Calculated properties

At the DFT-r2SCAN level, Cr2PdAu8 in Immm shows a nearest neighbours (Pd–Au) of 2.71 Å, a nearest neighbours (Cr–Au) of 2.73 Å and a nearest neighbours (Au–Au) of 2.84 Å.
At the DFT-r2SCAN level, tetragonal La3Ni2Ru intermetallic in P4/mmm shows a nearest neighbours (La–Ni) of 3.02 Å and a nearest neighbours (La–Ru) of 3.06 Å.
According to DFT-r2SCAN, tetragonal WFe2Ni intermetallic in I-4m2 has a nearest neighbours (Fe–Fe) of 2.56 Å, a nearest neighbours (W–Fe) of 2.56 Å and a nearest neighbours (W–Ni) of 2.56 Å.
According to r²SCAN+rVV10, rhombohedral Ba4La3YTe8 (barium lanthanum yttrium telluride) in R-3m has a nearest neighbours (Y–Te) of 3.16 Å, a nearest neighbours (La–Te) of 3.25 Å and a nearest neighbours (Ba–Te) of 3.42 Å.
According to r²SCAN+rVV10, Fr5KH6 in C2/m has a nearest neighbours (K–H) of 2.92 Å and a nearest neighbours (Fr–H) of 3.13 Å.
At the DFT-r2SCAN level, tetragonal HfZrAu intermetallic in I4mm shows a nearest neighbours (Hf–Au) of 2.91 Å and a nearest neighbours (Zr–Au) of 3.05 Å.
At the DFT-r2SCAN level, monoclinic Ba4RhSb (barium rhodium antimonide) in C2/c shows a nearest neighbours (Ba–Rh) of 3.15 Å and a nearest neighbours (Ba–Sb) of 3.52 Å.
According to r²SCAN+U, triclinic CaFe4P4O16 in P-1 has a nearest neighbours (P–O) of 1.53 Å, a nearest neighbours (Fe–O) of 1.87 Å and a nearest neighbours (Ca–O) of 2.34 Å.
According to DFT-r2SCAN, hexagonal TiPH in P-6m2 has a nearest neighbours (Ti–H) of 1.93 Å and a nearest neighbours (Ti–P) of 2.54 Å.
According to r²SCAN+rVV10, orthorhombic Ba3OTe2 in Pnma has a nearest neighbours (Ba–O) of 2.45 Å and a nearest neighbours (Ba–Te) of 3.45 Å.
According to DFT-r2SCAN, tetragonal AlGaIr2Co2Hf2 in P-4m2 has a nearest neighbours (Hf–Ir) of 2.67 Å, a nearest neighbours (Ir–Al) of 2.67 Å, a nearest neighbours (Co–Ga) of 2.68 Å and a nearest neighbours (Hf–Co) of 2.68 Å.
At the DFT-r2SCAN level, La3In4Ge in I4/mcm shows a nearest neighbours (In–In) of 2.93 Å and a nearest neighbours (La–Ge) of 3.04 Å.
At the r²SCAN+rVV10 level, monoclinic KAgLa2Br8 (potassium silver lanthanum bromide) in P2/m shows a nearest neighbours (Ag–Br) of 2.81 Å, a nearest neighbours (La–Br) of 2.89 Å and a nearest neighbours (K–Br) of 3.17 Å.
At the DFT-r2SCAN level, orthorhombic Fe5Ir6Ga intermetallic in Cmmm shows a nearest neighbours (Fe–Ir) of 2.58 Å and a nearest neighbours (Ir–Ga) of 2.59 Å.
According to r²SCAN+rVV10, orthorhombic KGdCdTe3 (potassium gadolinium cadmium telluride) in Cmcm has a nearest neighbours (Cd–Te) of 2.79 Å, a nearest neighbours (Gd–Te) of 3.13 Å and a nearest neighbours (K–Te) of 3.54 Å.
At the r²SCAN+rVV10 level, orthorhombic AuK2Br2Cl2 in Fmmm shows a nearest neighbours (Au–Cl) of 2.42 Å, a nearest neighbours (Au–Br) of 2.60 Å and a nearest neighbours (K–Cl) of 3.16 Å.
According to DFT-r2SCAN, tetragonal LaPd4In8 intermetallic in I4/mmm has a nearest neighbours (Pd–In) of 2.82 Å and a nearest neighbours (La–In) of 3.27 Å.
At the r²SCAN+rVV10 level, hexagonal LiBaAs (lithium barium arsenide) in P-6m2 shows a nearest neighbours (Li–As) of 2.60 Å and a nearest neighbours (Li–Ba) of 3.46 Å.
At the DFT-r2SCAN level, orthorhombic Y2Pd5Ag intermetallic in Pbam shows a nearest neighbours (Pd–Ag) of 2.86 Å, a nearest neighbours (Y–Pd) of 2.86 Å and a nearest neighbours (Pd–Pd) of 2.89 Å.
According to DFT-r2SCAN, tetragonal Ti3Ir2Zn intermetallic in P4/mmm has a nearest neighbours (Ti–Ir) of 2.67 Å and a nearest neighbours (Ti–Zn) of 2.71 Å.
According to DFT-r2SCAN, rhombohedral SrAu9Sn2 intermetallic in R-3m has a nearest neighbours (Au–Au) of 2.80 Å, a nearest neighbours (Au–Sn) of 2.98 Å and a nearest neighbours (Sr–Au) of 3.28 Å.
At the DFT-r2SCAN level, Mg8Rh2Ag in Cmmm shows a nearest neighbours (Mg–Rh) of 2.61 Å, a nearest neighbours (Mg–Mg) of 2.74 Å and a nearest neighbours (Mg–Ag) of 2.83 Å.
At the r²SCAN+rVV10 level, trigonal ScGaI (scandium gallium iodide) in P-3m1 shows a nearest neighbours (Ga–Ga) of 2.44 Å, a nearest neighbours (Sc–Ga) of 2.78 Å and a nearest neighbours (Sc–I) of 2.98 Å.
According to DFT-r2SCAN, tetragonal La2Au4AlSi3 (lanthanum gold aluminum silicide) in P-4m2 has a nearest neighbours (Au–Si) of 2.49 Å, a nearest neighbours (Au–Al) of 2.56 Å and a nearest neighbours (La–Si) of 3.29 Å.